We ran PBE+D3(BJ) on Al1 B1 N2 (space group R3) and found that its cell volume (hexagonal axes) is 388.1 Å³ and its number of formula units Z is 9.

When L12-ordered Fe3Pt is calculated with EAM (force field), the volume of the unit cell is 47.73 Å³, the number of formula units Z is 1 and the volume per atom is 11.93 Å³.